DFT results

| formula | symmetry | system | functional | remark | result |
|---|---|---|---|---|---|
| Ta2FePtSn2 | I-42d | - | r2SCAN with spin–orbit coupling | - | spin splitting of the valence band 28 meV; coefficient α of the SOC-induced valence-band spin splitting 0.17 eV Å; spin-splitting energy ΔE (CB) 0.00 meV |
| Y5Ge3 | P63/mcm | T/K = 600 | r2SCAN | - | cubic anharmonic force as a percentage of the harmonic force at classical thermal displacements 21; percent of heat-carrying phonon scattering due to four-phonon processes 18; coherences' conductivity κ_C as a percentage of total lattice thermal conductivity 13 |
| Sr8SnPbO12 | R-3 | -2% uniaxial strain along [11-20] | r2SCAN | - | optical transition energy (median) 8.753 eV; E_strain 2.310 meV atom⁻¹; σ_uniaxial (tensile > 0) -2.192 GPa |
| SnTiZr | I4/mmm | - | r2SCAN | - | mean Zr Bader volume 17.8 Å3; mean Ti Bader volume 14.7 Å3; mean Sn Bader volume 30.8 Å3 |
| BiNaK2F6 | P21/c | - | r2SCAN shifted to the HSE06 gap | - | refractive index n (λ → ∞) 1.52; high-frequency dielectric constant 2.32; RI at 589 nm 1.54; optical anisotropy Δn in the long-wavelength limit 0.005; 589 nm birefringence 0.006; V-number 45 |
| Ca3Au2Bi2 | Cmmm | - | r2SCAN+rVV10 | - | mean atomic volume 26.4 Å³ per atom |
| Pd2La2Mg3 | C2/m | (100) face, slab thickness = 4.8 Å | mBEEF | doubtful: it includes the strain energy of another functional's geometry | γ_surf 0.90 J/m^2 |
| InAu6Y2 | C2/m | - | r2SCAN | - | lightness in the CIE L*a*b* color space 80; CIELAB a* 1; colour coordinate b* 7; chroma C* 7 |
| titanium diphosphide | Pnma | (210) face, terminated by half a plane of P over P | r2SCAN | - | γ_surf 1.12 J/m^2 |
| CaLi4N2 | I41/amd | - | r2SCAN | - | d_NN(Li–N) 1.87 Å; d_NN(Ca–N) 2.49 Å |
| PbCd3C4O12 | R32 | - | r2SCAN | - | E above hull 23 meV atom⁻¹; crystal binding energy relative to isolated atoms 5.01 eV/atom; ρ_calc 5.22 g cm⁻³; formation energy per atom including spin-orbit coupling -1.462 eV/atom |
| NbSrNO2 | I4cm | -1% axial strain in the [110] direction | SevenNet-l3i5+D3(BJ) (machine-learned potential) | without LO-TO splitting | ω_max(Γ) 892 cm⁻¹ |
| Mn2CoBa3O9 | C2/m | - | r2SCAN+U | - | V_zz(Co) -13.4 ×10²¹ V/m²; quadrupole asymmetry parameter for cobalt 0.63; magnitude of the Co quadrupole coupling constant 136 MHz; max. NQR freq. (Co) 28.0 MHz; V_zz(Mn) -0.52 ×10²¹ V/m²; quadrupole asymmetry parameter for manganese 0.43 |
| CaIrGa | Pnma | - | r2SCAN | - | real part of the relative permittivity at 633 nm 0.43; Im(ε) at 633 nm 24 |
| IrLa4AsTe2 | P2/m | - | r2SCAN+rVV10 | - | total magnetic moment per atom 0.07 Bohr magnetons per atom |
| MnPt5As | P4/mmm | - | r2SCAN | - | unscreened Drude plasma energy 4.92 eV; minimum unscreened plasma energy over polarizations 4.82 eV; position of the lowest plasmon resonance 22.39 eV; plasmonic figure of merit −ε′/ε″ at 633 nm 0.12; α_s (opaque sample) 38 %; luminous transmittance of a 10 nm thick film 15 % |
| Cu2BaSb2 | P4/nmm | - | r2SCAN | - | mean atomic volume 23.6 Å³ per atom |
| AsPoBr | P3m1 | - | r2SCAN+rVV10 | - | d_NN(As–Po) 2.84 Å; d_NN(As–Br) 3.00 Å |
| ScNi6Ga6 | Immm | - | r2SCAN | - | magnetisation μ_0M 0.052 T; P(E_F) 27 % |
| Ga4InAgTe8 | C2 | conduction electrons | r2SCAN with spin–orbit coupling | The undoped crystal's own electrons and holes change the coefficient by 10 μV/K or more up to 10¹⁸ per cm³ at 600 K and up to 10¹⁹ at 900 K, and the second set's often at heavier doping and lower temperature too. Those values hang on the gap, and on giving electrons and holes the same relaxation time. r2SCAN usually makes a gap too narrow. HSE06 gives these bands a gap of 0.75 eV | thermopower at 600 K for a doping level of 1e+18 cm⁻³ -392 uV/K; thermopower at 600 K for a doping level of 1e+19 cm⁻³ -245 uV/K; thermopower at 600 K for a doping level of 1e+20 cm⁻³ -98 uV/K |
| ZrRaO3 | Pm-3m | - | r2SCAN | - | modulus of rigidity 100 GPa; elastic modulus (E) 248 GPa |
| C6H2Cl4 | P21/c | - | r2SCAN+rVV10 | - | mean C Bader volume 9.5 Å3; mean H Bader volume 5.5 Å3; mean Cl Bader volume 28.2 Å3 |
| GaScY2N4 | I-4m2 | - | r2SCAN | - | optical transition energy (median) 5.163 eV |
| SnMoTi2 | P4/mmm | - | r2SCAN | - | mean atomic volume 17.2 Å³ per atom |